{"formula": "Sr7Cr2O11", "sg": "I4/mmm", "xc": "r²SCAN+U", "unit cell volume (40 atoms) [Å³]": 572.4, "volume per atom [Å³]": 14.31}